With r2SCAN meta-GGA, we obtain for Ti2GeSi3 (Pmmn) an average self-force constant of Ti of 204 N/m, an average self-force constant of Ge of 175 N/m and an average self-force constant of Si of 151 N/m.
With r2SCAN+rVV10, we obtain for rock-salt RbH (Fm-3m) an average self-force constant of Rb of 25 N/m and an average self-force constant of H of 20 N/m.
With r2SCAN meta-GGA, we obtain for CdO (R3m) an average self-force constant of Cd of 143 N/m and an average self-force constant of O of 151 N/m.
With r2SCAN+U, we obtain for Li2VBr4 (Cmmm) an average self-force constant of Li of 19 N/m, an average self-force constant of V of 123 N/m and an average self-force constant of Br of 60 N/m.
Calculations on orthorhombic NaCoF3 (#62) with r2SCAN+U yield an average self-force constant of Na of 52 N/m, an average self-force constant of Co of 217 N/m and an average self-force constant of F of 98 N/m.
Calculations on orthorhombic CaRh2B2 (#70) with r2SCAN meta-GGA yield an average self-force constant of Ca of 68 N/m, an average self-force constant of Rh of 281 N/m and an average self-force constant of B of 178 N/m.
Calculations on In2AlAsSe3 (Cm) with r2SCAN+rVV10 yield an average self-force constant of In of 139 N/m, an average self-force constant of Al of 167 N/m, an average self-force constant of As of 166 N/m and an average self-force constant of Se of 118 N/m.
Calculations on arsenopyrite-type RuAsS with r2SCAN meta-GGA yield an average self-force constant of Ru of 331 N/m, an average self-force constant of As of 208 N/m and an average self-force constant of S of 237 N/m.
Calculations on BaS3 (P-421m) with r2SCAN+rVV10 yield an average self-force constant of Ba of 67 N/m and an average self-force constant of S of 134 N/m.
Calculations on monoclinic Cu3POSe3 (#8) with r2SCAN meta-GGA yield an average self-force constant of Cu of 63 N/m, an average self-force constant of P of 417 N/m, an average self-force constant of O of 253 N/m and an average self-force constant of Se of 150 N/m.
With r2SCAN meta-GGA, we obtain for NaCu3Ru4O12 (Im-3) an average self-force constant of Na of 35 N/m, an average self-force constant of Cu of 269 N/m, an average self-force constant of Ru of 423 N/m and an average self-force constant of O of 210 N/m.
Calculations on Hf8C5N3 (R-3m) with r2SCAN meta-GGA yield an average self-force constant of Hf of 265 N/m, an average self-force constant of C of 245 N/m and an average self-force constant of N of 187 N/m.
With r2SCAN meta-GGA, we obtain for rhombohedral Ba4ZrO6 (#167) an average self-force constant of Ba of 102 N/m, an average self-force constant of Zr of 317 N/m and an average self-force constant of O of 107 N/m.
Calculations on MnPdGe (P-62m) with r2SCAN meta-GGA yield an average self-force constant of Mn of 71 N/m, an average self-force constant of Pd of 115 N/m and an average self-force constant of Ge of 148 N/m.
With r2SCAN meta-GGA, we obtain for orthorhombic MgTi2O5 (#36) an average self-force constant of Mg of 193 N/m, an average self-force constant of Ti of 350 N/m and an average self-force constant of O of 223 N/m.
Calculations on tetragonal AlTaO4 (#109) with r2SCAN meta-GGA yield an average self-force constant of Al of 262 N/m, an average self-force constant of Ta of 517 N/m and an average self-force constant of O of 261 N/m.